Simulation summary

When orthorhombic Co₆InTi₅ [#65] is calculated with DFT (r2SCAN), the occupation n_5p per In atom is 2.9 and the centre of gravity of the occupied In 5p states with respect to the Fermi energy is -3.43 eV.
When monoclinic Hf₂O₆Ti [#14] is calculated with DFT (r2SCAN), the calculated Eg is 3.54 eV.
We ran r2SCAN-L on PtPd2Al [Fmmm] (+1% uniaxial strain along [100]) and found that its calculated Eg is 0.00 eV.
We ran DFT (r2SCAN) on La2Ti4O11 [C2/c] (at 300 K) and found that its intragranular κ_lat along the a axis (grain size 100 nm) is 1.7 W/mK, its single-grain lattice thermal conductivity κl (b axis, 100 nm grain) is 2.5 W/mK and its lattice thermal conductivity κL of an individual 100 nm crystallite along the c axis is 2.3 W/mK.